Computed values

ZnSrSi (No. 194), same cell size and shape as BaZnSi | HSE06 (remark: without LO-TO splitting) | highest optical phonon frequency at Γ 251 cm-1
Y8As3PTe3 (No. 166) | r2SCAN+rVV10 | formation energy from the elements -1.62 eV/atom
Cu2Zr4S (No. 12) | r2SCAN | 11 component of the elastic stiffness tensor in Voigt notation 149 GPa | 12 component of the elastic stiffness tensor in Voigt notation 109 GPa | 13 component of the elastic stiffness tensor in Voigt notation 101 GPa | 22 component of the elastic stiffness tensor in Voigt notation 184 GPa | 23 component of the elastic stiffness tensor in Voigt notation 86.4 GPa | 33 component of the elastic stiffness tensor in Voigt notation 200 GPa
PbGeTe6 (P4/mmm), +0.8% biaxial strain in the (110) plane | MACE-MPA-0 (machine-learned potential) | strain energy 0.824 meV atom⁻¹ | direction-averaged in-plane stress σip (positive for tension) 0.509 GPa
chalcopyrite silver thiogallate, Ga_{i} center | r2SCAN with HSE06 band edges (remark: further charges may be stable) | (3+/+) level relative to the valence band maximum 0.50 eV | (3+/+) level's depth below the conduction band minimum 1.75 eV
Ga2ZnSe2S2 (No. 1) | r2SCAN + SOC | valence-band ΔSO 0.24 eV | spin-splitting energy ΔE (VB) 0.00 meV | VB spin-splitting coefficient α 0.15 eV Å | conduction-band spin splitting 0.00 meV | linear spin-splitting coefficient of the conduction band 0.13 eV Å
AgV2P3O12 (No. 167) | r2SCAN+U | Bader partial charge averaged over Ag sites 0.80 e | Bader partial charge averaged over V sites 2.35 e | Bader partial charge averaged over P sites 3.91 e | Bader partial charge averaged over O sites -1.44 e
MnGa2 (P4/mmm) | r2SCAN (remark: without LO-TO splitting) | highest optical phonon frequency at Γ 296 cm-1
LaScO3(100)–Mg(0001) interface | r2SCAN+rVV10 (remark: this method failed a lab check: a work of adhesion's change between two substrates) | work of separation (WoS) 1.00 J/m2 | interfacial work of adhesion (bounded above by 2γ of the metal) 1.00 J/m2 | angle of contact 60 deg
Ta2Nb4Mo3W3 (Cm) | SevenNet-l3i5 (machine-learned potential) | formation energy from the elements -0.09 eV/atom
PdPtSe2O6 (P-1), -2% uniaxial strain along [001] | HSE06+BSE | lowest dipole-allowed exciton energy 2.359 eV
TaZrTe4 (No. 164) | r2SCAN+rVV10 | real dielectric function ε1(633 nm) 1.3 | ε2 at 633 nm 6.8